First-principles data

Task: estimate the DFT (PBEsol) result for CdBe3S3Se (space group Amm2, orthorhombic).
Answer: cell volume V 278.9 Å³ and number of formula units Z 2

Task: estimate the r²SCANh result for CrRu12Ge10As (space group P3, trigonal).
Answer: cell volume V 338.9 Å³ and number of atoms in the cell 24

Task: estimate the DFT (PBEsol) result for Zr4GaSnN2 (space group P-6m2, hexagonal).
Answer: cell volume V (8 atoms) 130.4 Å³

Q: What does DFT (r2SCAN) give for Ni9GaAl2 (space group P4/mmm, tetragonal)?
A: The cell volume V (12 atoms) is 132.0 Å³.

Q: What does MACE-MPA-0 (machine-learned potential) give for Sn2TiO4 (space group P-3m1)?
A: The cell volume V is 241.9 Å³ and the number of formula units Z is 2.

Task: estimate the MACE-MPA-0 (machine-learned potential) result for MgCdSn4O6 (space group Pm, monoclinic).
Answer: cell volume V 226.4 Å³ and number of atoms in the cell 12

Task: estimate the DFT (r2SCAN) result for CaGaN (space group P4/nmm, tetragonal).
Answer: cell volume V (6 atoms) 95.22 Å³ and volume per atom 15.87 Å³

Q: What does DFT (r2SCAN) give for MnPd7 (space group Fm-3m, cubic)?
A: The cell volume V is 477.4 Å³ and the number of atoms in the cell is 32.

Q: What does DFT (r2SCAN) give for SrPbTeO6 (space group P312, trigonal)?
A: The cell volume V (Z = 1) is 137.5 Å³ and the volume per atom is 15.28 Å³.

Task: estimate the PET-OMat-S (machine-learned potential) result for NaLiSe (space group F-43m, cubic).
Answer: cell volume V (Z = 4) 273.4 Å³

Task: estimate the PET-MAD-S 1.6 (machine-learned potential) result for AgCu2Sn (space group R-3m).
Answer: cell volume V (hexagonal axes) 379.0 Å³ and number of atoms in the cell 24

Q: What does r²SCAN+U give for Cu3Mn5O12 (space group Im-3, cubic)?
A: The cell volume V (Z = 2) is 369.6 Å³ and the volume per atom is 9.240 Å³.